crystal & symmetry & method & unit cell volume (24 atoms) [Å³] \\
\hline
AlCu₂Pt₃ & Cmmm, no. 65 & HISS & 326.8 \\